| compound | symmetry | case | method | remark | result |
|---|---|---|---|---|---|
| Sn<sub>3</sub>Ge<sub>8</sub>Pb | P3m1 | (11-20) biaxial strain, ε = -0.75% | GFN1-xTB (tight binding) | - | E(ε) − E(0) 1.076 meV atom⁻¹; average of the two in-plane principal stresses (tension taken as positive) -0.754 GPa |
| LaMgAg | P-62m | - | r²SCAN | - | lowest energy change on exchanging the positions of two dissimilar atoms 0.66 eV |
| Y<sub>2</sub>ScPt<sub>6</sub>Pd<sub>3</sub> | C2/m | (010) biaxial strain, ε = +0.75% | PBEsol | - | mean density of states in a window of roughly ±0.4 eV centred on E<sub>F</sub> 0.686 states/eV per atom; E(ε) − E(0) 1.893 meV atom⁻¹; average of the two in-plane principal stresses (tension taken as positive) 2.446 GPa |
| C<sub>24</sub>H<sub>24</sub>N<sub>6</sub>O<sub>8</sub>S<sub>2</sub>Zn | P-1 | - | r2SCAN+rVV10 | - | n(C 2p) per atom summed over filled states 2.8; mean energy of the filled carbon 2p states measured from the valence band edge -5.08 eV; n(O 2p) per atom summed over filled states 4.9; mean energy of the filled oxygen 2p states measured from the valence band edge -4.48 eV; n(S 3p) per atom summed over filled states 1.4; mean energy of the filled sulfur 3p states measured from the valence band edge -7.46 eV |
| Zr<sub>2</sub>TaFe | P4mm | (110) slab, 4.4 Å thick film | r²SCAN | - | magnetic moment per atom 0.08 Bohr magnetons per atom |
| Cs2Nd2PaSe6 | C2/m | - | r2SCAN+rVV10 | 4f levels left out | energy above the ground-state hull 7 meV atom⁻¹; crystallographic density D<sub>x</sub> 5.20 g/cm³; total magnetic moment without the 4f contribution 1 μB per formula unit; energy of formation including the spin-orbit interaction -1.911 eV/atom |
| cubic cadmium telluride | - | hydrogen-chlorine pair (H<sub>i</sub>–Cl<sub>Te</sub>) | r²SCAN | - | pair binding energy (isolated defects minus complex) for (Cl<sub>Te</sub>–H<sub>i</sub>)<sup>+2</sup> from Cl<sub>Te</sub><sup>+1</sup> + H<sub>i</sub><sup>+1</sup> -0.33 eV; pair binding energy (isolated defects minus complex) for (Cl<sub>Te</sub>–H<sub>i</sub>)<sup>0</sup> from Cl<sub>Te</sub><sup>+1</sup> + H<sub>i</sub><sup>-1</sup> 1.14 eV |
| Rh<sub>2</sub>CuInB | P4/mmm | - | r²SCAN | - | electronic density of states at the Fermi level N(E<sub>F</sub>) 0.24 per eV per atom |